Simulation summary

Compound & Symmetry & Method & Result \\
\hline
wurtzite MgS & #186 & DFT-r2SCAN & total spin moment 0.00 μB/formula unit \\
Ba$_5$Mg$_{18}$Ge$_{13}$ & #189 & DFT-r2SCAN & magnetic moment 0.00 μB per formula unit \\
Cu2O(SeO3) & C2/m & r²SCAN+U & magnetic moment 0.00 μB per formula unit \\
Ti$_3$GeO$_8$ & #10 & DFT-r2SCAN & magnetic moment 0.00 μB per formula unit \\